Calculated properties

formula; symmetry; system; method; result
Ni4RuAl5; P4/mmm; Mössbauer signal from 99Ru nuclei; DFT (r2SCAN); "Ru Mössbauer shift δ (w.r.t. Ru metal) -0.36 mm/s; electric quadrupole interaction parameter eQV_zz for ruthenium 0.43 mm/s; principal component of the electric field gradient at the ruthenium site 5.57 ×10²¹ V/m²; asymmetry parameter of the electric field gradient at Ru 0.00"
Fe3RuIr12; P4/mmm; 99Ru Mössbauer spectrum; DFT (r2SCAN); "Ru Mössbauer shift δ (w.r.t. Ru metal) -0.17 mm/s; electric quadrupole interaction parameter eQV_zz for ruthenium -0.07 mm/s; principal component of the electric field gradient at the ruthenium site -0.89 ×10²¹ V/m²; asymmetry parameter of the electric field gradient at Ru 0.51"
PuRu3C; Pm-3m; Mössbauer signal from 99Ru nuclei; DFT (r2SCAN); "Ru Mössbauer shift δ (w.r.t. Ru metal) -0.31 mm/s; electric quadrupole interaction parameter eQV_zz for ruthenium -0.43 mm/s; principal component of the electric field gradient at the ruthenium site -5.59 ×10²¹ V/m²"
Y2RuAuAl4; Amm2; Mössbauer signal from 99Ru nuclei; DFT (r2SCAN); "Ru Mössbauer shift δ (w.r.t. Ru metal) -0.17 mm/s; electric quadrupole interaction parameter eQV_zz for ruthenium -0.08 mm/s; principal component of the electric field gradient at the ruthenium site -1.02 ×10²¹ V/m²; asymmetry parameter of the electric field gradient at Ru 0.41"